Computed values

At the r2SCAN+rVV10 shifted to the HSE06 gap level, C₁₉H₁₃BrO₃S (space group #2) shows a n (λ = 589 nm, E at 27° to a) of 1.72, a refractive index (589 nm, 9° from c) of 1.92 and an index of refraction at 34° to the b-axis for a wavelength of 589 nm of 2.22.
According to r2SCAN+rVV10 shifted to the HSE06 gap, Au1 Ge1 Te3 Y1 (space group #11) has a n (λ = 589 nm, E at 48° to a) of 4.24, a refractive index for 589 nm light polarised parallel to the b-axis of 5.09 and a refractive index (589 nm, 32° from c) of 5.32.
At the r2SCAN shifted to the HSE06 gap level, Ba2 In2 O10 S1 Si3 (space group #29) shows a refractive index at 589 nm for light polarized along a of 1.84, a refractive index for 589 nm light polarised parallel to the b-axis of 1.86 and a RI at 589 nm (along c) of 1.82.
According to r2SCAN shifted to the HSE06 gap, Ge2 Mg1 O6 Zn1 (space group #15) has a n (λ = 589 nm, E at 32° to a) of 1.82, a refractive index for 589 nm light polarised parallel to the b-axis of 1.82 and a refractive index (589 nm, 44° from c) of 1.84.
At the r2SCAN+U shifted to the HSE06 gap level, Co1 Mn1 O8 P2 (space group #11) shows a n (λ = 589 nm, E at 33° to a) of 2.10, a refractive index (589 nm, 34° from c) of 2.16 and a refractive index for 589 nm light polarised parallel to the b-axis of 2.33.
At the r2SCAN+rVV10 shifted to the HSE06 gap level, C12H2AgBr2N4 (space group P-1) shows a refractive index (589 nm, 6° from c) of 0.82, a refractive index at 589 nm nearly normal to the bc plane of 1.42 and an index of refraction at 12° to the b-axis for a wavelength of 589 nm of 2.51.
At the r2SCAN shifted to the HSE06 gap with spin–orbit coupling level, benjaminite Ag₃Bi₇S₁₂ shows a refractive index (589 nm, 6° from c) of 3.98, a refractive index at 589 nm nearly normal to the bc plane of 4.46 and a refractive index for 589 nm light polarised parallel to the b-axis of 4.94.
According to r2SCAN shifted to the HSE06 gap, Na2 Se4 Ti1 U1 (space group #10) has a refractive index for 589 nm light polarised parallel to the b-axis of 2.46, a n (λ = 589 nm, E at 15° to a) of 2.04 and a refractive index (589 nm, 33° from c) of 2.47.
At the r2SCAN+rVV10 shifted to the HSE06 gap level, HfTiS4 (space group P2/m) shows a RI at 589 nm (along c) of 3.38, a refractive index for 589 nm light polarised parallel to the b-axis of 4.13 and a refractive index at 589 nm for light polarized along a of 4.41.
At the r2SCAN+U shifted to the HSE06 gap level, Co1 F5 In1 (space group #15) shows a refractive index (589 nm, 5° from c) of 1.52, a refractive index for 589 nm light polarised parallel to the b-axis of 1.52 and a refractive index at 589 nm nearly normal to the bc plane of 1.54.
According to r2SCAN+rVV10 shifted to the HSE06 gap, C₂H₁₂Cl₂N₈O₁₀Sr (space group #2) has an index of refraction at 31° to the b-axis for a wavelength of 589 nm of 1.57, a n (λ = 589 nm, E at 61° to a) of 1.59 and a n (λ = 589 nm, E at 29° to a) of 1.64.
According to r2SCAN shifted to the HSE06 gap, Nb3 O24 P6 Sn1 (space group #146) has a refractive index perpendicular to the c axis at 589 nm of 1.67 and a RI at 589 nm (along c) of 1.32.